Simulation summary

We ran r2SCAN+rVV10 on PbICl [P4/nmm] and found that its cell volume V (6 atoms) is 182.1 Å³.

We ran r2SCAN+U on AgNiF<sub>3</sub> [Cmcm] and found that its cell volume V is 241.4 Å³, its number of atoms in the cell is 20 and its volume per atom is 12.07 Å³.

When USc3Na3Te8 [R-3m] is calculated with r2SCAN+rVV10, the cell volume V (hexagonal axes, Z = 3) is 1376 Å³ and the volume per atom is 30.58 Å³.

When NaLi<sub>5</sub>S<sub>3</sub> [Imm2] is calculated with DFT-PBEsol, the cell volume V (18 atoms) is 297.3 Å³.

We ran SevenNet-l3i5 (machine-learned potential) on Ga<sub>3</sub>NPAs [P3m1] and found that its cell volume V (Z = 1) is 110.5 Å³.

We ran DFT-HSE06 on CaB<sub>2</sub>C<sub>4</sub> [Amm2] and found that its cell volume V is 158.3 Å³ and its number of formula units Z is 2.

We ran r2SCAN+rVV10 on HfZrSe<sub>2</sub> [Pmmn] and found that its cell volume V is 158.6 Å³, its number of formula units Z is 2 and its volume per atom is 19.82 Å³.

When Be3P4O13 [P1] is calculated with DFT-r2SCAN, the cell volume V is 241.2 Å³ and the number of atoms in the cell is 20.

We ran MS-B86bl on LaTiPt<sub>2</sub>Ge<sub>2</sub> [P-3m1] and found that its cell volume V is 114.2 Å³, its number of formula units Z is 1 and its volume per atom is 19.03 Å³.

We ran DFT-r2SCAN on Ba<sub>3</sub>HfRe<sub>2</sub>O<sub>9</sub> [P4/mmm] and found that its cell volume V is 204.9 Å³ and its number of atoms in the cell is 15.

We ran DFT-r2SCAN on Ru<sub>2</sub>ZrN [Cmmm] and found that its cell volume V is 111.9 Å³ and its number of formula units Z is 2.

We ran DFT (LDA) on Ag2HgGeSe3Te [Cm] and found that its cell volume V is 422.3 Å³ and its number of formula units Z is 2.

We ran DFT-PBEsol on AgCuIn [Imma] and found that its cell volume V is 202.4 Å³ and its number of atoms in the cell is 12.

When Sn<sub>2</sub>SSe<sub>3</sub> [C2/m] is calculated with PBE+D3(BJ), the cell volume V is 596.3 Å³ and the number of formula units Z is 4.

When SrTl<sub>2</sub>P<sub>2</sub> [C2/m] is calculated with DFT-r2SCAN, the cell volume V is 279.3 Å³ and the number of formula units Z is 2.

We ran DFT-r2SCAN on ScNiAs [P6<sub>3</sub>/mmc] and found that its cell volume V is 189.8 Å³, its number of formula units Z is 4 and its volume per atom is 15.82 Å³.

We ran r2SCAN+rVV10 on CuAlSn<sub>2</sub>O<sub>6</sub> [R3] and found that its cell volume V (hexagonal axes) is 323.5 Å³, its number of atoms in the cell is 30 and its volume per atom is 10.78 Å³.

When Ag<sub>2</sub>HgSiS<sub>4</sub> [I-42m] is calculated with optPBE-vdW, the cell volume V is 373.3 Å³, the number of atoms in the cell is 16 and the volume per atom is 23.33 Å³.

We ran DFT-r2SCAN on SrPd<sub>5</sub>Sb<sub>3</sub> [Cmcm] and found that its cell volume V is 765.4 Å³ and its number of formula units Z is 4.

When CuAuHgSiSe<sub>4</sub> [I-4] is calculated with PET-OMat-S (machine-learned potential), the cell volume V is 395.6 Å³ and the number of formula units Z is 2.

We ran DFT-PBE on CeSi [Pnma] and found that its cell volume V (Z = 4) is 186.6 Å³.

When Ti<sub>4</sub>NbVSi<sub>4</sub> [P4/m] is calculated with AM05, the cell volume V is 145.8 Å³, the number of formula units Z is 1 and the volume per atom is 14.58 Å³.

When HfZrPt<sub>12</sub>In<sub>2</sub> [I4/mmm] is calculated with r2SCAN+D3(BJ)-ATM, the cell volume V is 514.2 Å³, the number of formula units Z is 2 and the volume per atom is 16.07 Å³.

We ran PET-OMAD-S (machine-learned potential) on ZrTi<sub>3</sub>Si<sub>4</sub> [Pmmm] and found that its cell volume V is 119.8 Å³, its number of formula units Z is 1 and its volume per atom is 14.98 Å³.